Calculated properties

F$_{2}$GaH$_{2}$N (P2$_{1}$2$_{1}$2$_{1}$) by vdW-DF3-opt2 => magnetic moment per formula unit 0.00 μB
Ga$_{24}$Ge$_{5}$O$_{48}$Ti (P2/m) by r²SCANh => net magnetic moment 0.00 μB/formula unit
Ba$_{5}$In$_{2}$O$_{2}$ (C2/m) by r²SCAN+rVV10 => total magnetization per formula unit 0.00 μB
As$_{2}$MgNi$_{5}$ (Immm) by r²SCAN => net moment per formula unit 0.00 μB
Br$_{6}$GeRb$_{2}$ (Fm-3m) by r²SCAN+rVV10 => net moment 0.00 μB/formula unit
MnNa$_{3}$OS$_{3}$ (Cmc2$_{1}$) by r²SCAN => net magnetic moment 2.0 μB per formula unit
P$_{2}$Si (Pnnm) by r²SCAN => total magnetic moment 0.00 μB/formula unit
Co2Cu2Ni (P-1) by r²SCAN (remark: another spin order may be lower) => total magnetic moment per formula unit 4.39 μB
Co$_{2}$Ge$_{3}$Sc$_{3}$ (Cmcm) by GGA-PBEsol => total spin moment 0.00 μB/formula unit
BiCuO2 (P21/m) by r²SCAN => net magnetic moment 0.00 μB per formula unit
Mg$_{3}$MnNi$_{3}$O$_{8}$ (C2/m) by r²SCAN+U => total magnetization per formula unit 1.00 μB
Ir$_{8}$NaO$_{48}$Sr$_{15}$Ta$_{8}$ (R3) by r²SCAN => magnetic moment per formula unit 0.00 μB
Tl3NbS4 (Pnma) by r²SCAN+rVV10 => magnetic moment per formula unit 0.00 μB
Ag$_{9}$Ga$_{6}$Mg$_{5}$ (I-4) by GGA-PBE => magnetic moment per formula unit 0.00 μB
Cr$_{2}$F$_{5}$ (P-1) by r²SCAN => magnetic moment 7.0 μB per formula unit
VAgAl2 (P4/mmm) by r²SCAN => net magnetic moment 0.00 μB/formula unit
Fe3PtPd4 (P4/mmm) by DFT-LDA (remark: another spin order may be lower) => net moment 10.53 μB/formula unit
Be$_{7}$Si$_{2}$Ti$_{3}$ (R3m) by r²SCAN => total magnetic moment 0.00 μB/formula unit
L10 CoPd by PW91 => net magnetic moment 2.27 μB per formula unit
Ga$_{2}$SbSc$_{5}$ (I4/mcm) by r²SCAN => magnetic moment 2.05 μB/formula unit
CdI$_{6}$Pb$_{2}$ (P-31m) by r²SCAN+rVV10 => magnetic moment per formula unit 0.00 μB
Cs2PbPdCl6 (Fm-3m) by r²SCAN+rVV10 => total magnetic moment per formula unit 0.00 μB
HMgPd$_{3}$ (Pm-3m) by r²SCAN => net moment 0.00 μB/formula unit
F$_{6}$Li$_{2}$NiRb (P-1) by r²SCAN+U (remark: the magnetic order is undecided) => total spin moment per formula unit 1.0 μB
F$_{6}$PdRu (R-3) by r²SCAN (remark: doubtful: the run may have ended in a false, metastable or unconverged electronic or spin state; other calculations of this phase find no net moment) => magnetic moment per formula unit 1.33 μB
CuLi$_{2}$Rh (Pmmm) by r²SCAN => total spin moment 0.00 μB per formula unit
AlAsSeZn (P3m1) by r²SCAN+rVV10 => total moment μ$_{tot}$ 0.00 μB per formula unit
MgSnAsP (Cc) by r²SCAN+rVV10 => total magnetization per formula unit 0.00 μB
CuBrCl8 (P-1) by GGA-PBE => magnetic moment 0.00 μB per formula unit
Sr2Lu6O11 (Fdd2) by HSE => magnetic moment 0.00 μB per formula unit
Cu$_{3}$InO$_{3}$ (Pnna) by r²SCAN+rVV10 => total spin moment per formula unit 0.00 μB
galaxite (Al$_{2}$MnO$_{4}$) by vdW-DF2 (remark: in its own antiferromagnetic order) => magnetic moment 0.00 μB per formula unit